| compound | symmetry | method | cell volume V [Å³] | number of formula units Z |
|---|---|---|---|---|
| LaPd$_{5}$ | P6/mmm | LDA | 104.9 | 1 |